- CdZr₃ [P4/mmm, No. 123]: r2SCAN unit cell volume (Z = 1) 90.40 Å³
- Ag4MnSO3 [P-3m1]: r2SCAN+rVV10 unit cell volume (Z = 2) 311.2 Å³
- GaAu₄ [I-42m, No. 121]: r2SCAN unit cell volume 189.0 Å³, number of formula units Z 2, volume per atom 18.90 Å³
- sodium cobalt oxide [P4/nmm, No. 129]: HSE06 (remark: not the ground state) unit cell volume (Z = 2) 101.5 Å³
- P3-type VNaS₂: PBEsol (remark: not the ground state) unit cell volume (hexagonal axes) 211.6 Å³, number of atoms in the cell 12
- GaPt₂Zr [P4₂/mmc, No. 131]: PBEsol unit cell volume (Z = 4) 262.2 Å³, volume per atom 16.39 Å³
- gadolinium scandate [Pnma, No. 62]: HSE06 unit cell volume (Z = 4) 250.0 Å³
- ReO3-type tungsten trioxide: vdW-DF-cx unit cell volume 55.65 Å³, number of formula units Z 1
- cadmium chromate [I4₁/amd, No. 141]: MACE-MPA-0 (machine-learned potential) unit cell volume (24 atoms) 333.0 Å³
- HgLaMg₂P₃ [P6₃/mmc, No. 194]: PBEsol unit cell volume 329.2 Å³, number of formula units Z 2
- UPm₂Ca₃N₆ [C2/m, No. 12]: r2SCAN unit cell volume 373.0 Å³, number of formula units Z 2
- Pt₂Sr [P6₃/mmc, No. 194]: r2SCAN unit cell volume (Z = 4) 240.6 Å³
- KCl2 [I4/mmm]: MACE-MPA-0 (machine-learned potential) unit cell volume (12 atoms) 430.5 Å³, volume per atom 35.88 Å³
- CrSc₇La₈O₂₄ [P-1, No. 2]: HSE06 unit cell volume (40 atoms) 522.8 Å³
- monoclinic niobium ditelluride [C2/m, No. 12]: rev-vdW-DF2 unit cell volume (Z = 6) 471.1 Å³
- InScY₆N₈ [C2/m, No. 12]: PBEsol unit cell volume 438.2 Å³, number of formula units Z 2
- BiKTe₂ [R-3m, No. 166]: PW91 unit cell volume (hexagonal axes, Z = 3) 454.1 Å³
- SnKP [P6₃mc, No. 186]: LDA unit cell volume (Z = 2) 165.2 Å³
- ScAu2 [I4/mmm]: PBEsol unit cell volume (Z = 2) 107.0 Å³
- BaBi4Ti4O15 [Cmc21]: r2SCAN unit cell volume 1253 Å³, number of formula units Z 4
- Cd₄BeSSe₄ [Imm2, No. 44]: r2SCAN unit cell volume 510.0 Å³, number of formula units Z 2
- quartz-type gallium arsenate: revPBE unit cell volume 275.2 Å³, number of atoms in the cell 18, volume per atom 15.29 Å³
- AuInSn4 [I-4m2]: SevenNet-l3i5 (machine-learned potential) unit cell volume 320.1 Å³, number of atoms in the cell 12
- In₂AsSb [P-4m2, No. 115]: RPBE+D3 unit cell volume 130.3 Å³, number of formula units Z 1
- hexagonal P4O10 [R3c]: r2SCANh unit cell volume (hexagonal axes) 1449 Å³, number of atoms in the cell 84
- B2 HfRu [Pm-3m, No. 221]: PET-MAD-S 1.6 (machine-learned potential) unit cell volume 33.98 Å³, number of atoms in the cell 2
- CrIn₃F₆ [P4/mnc, No. 128]: r2SCAN+U unit cell volume 348.2 Å³, number of atoms in the cell 20
- CdI2-type zirconium diselenide: r2SCAN+D3(BJ) unit cell volume (Z = 1) 76.58 Å³
- PbGe₄Si₇ [Cm, No. 8]: LDA unit cell volume 514.0 Å³, number of atoms in the cell 24, volume per atom 21.41 Å³
- WBa₂O₅ [Pca2₁, No. 29]: r2SCAN unit cell volume (32 atoms) 572.5 Å³
- Na3Ag2AuC6 [C2/m]: B3LYP unit cell volume 470.6 Å³, number of formula units Z 2
- GaMgLiO₃ [Imm2, No. 44]: r2SCAN unit cell volume (12 atoms) 105.8 Å³